compound; space group; method; result
La3GaN; Pm-3m; r2SCAN+rVV10; "CIE L* 78; a* 6; CIE b* 1; C* value in CIELAB color space 6"
ordered ZnSe0.75S0.25; P-43m, #215; HSE06 with spin-orbit coupling where it matters, at 300 K; density of states effective mass for electrons mde with the HSE06 hybrid functional 0.15 m0